cubic Cd3HgTe4 (Pm-3m, no. 221) was studied in MS-PBEl, where its unit cell volume equals 223.0 Å³ and its number of atoms in the cell equals 8.

Within r2SCAN, hexagonal Ca3ZnAl3Sn2 (P-62m, no. 189) is found to have a unit cell volume (Z = 1) of 208.9 Å³ and a volume per atom of 23.22 Å³.

Within SevenNet-0 (machine-learned potential), CdMgS2 (R3m) is found to have a unit cell volume (hexagonal axes) of 295.2 Å³ and a number of formula units Z of 3.

B19 VPt (Pmma, no. 51) was studied in r2SCAN, where its unit cell volume (4 atoms) equals 56.06 Å³.

cubic Li2CdSn (F-43m, no. 216) was studied in HSE06, where its unit cell volume (16 atoms) equals 309.8 Å³.

CsPaTeO6 (Imma) was studied in r2SCAN, where its unit cell volume (36 atoms) equals 639.0 Å³.

Within mBEEF, ScInN2 (C2/m) is found to have a unit cell volume of 193.8 Å³ and a number of formula units Z of 4.

HfTi3In2Al2 (I4mm) was studied in PBEsol, where its unit cell volume (16 atoms) equals 283.3 Å³.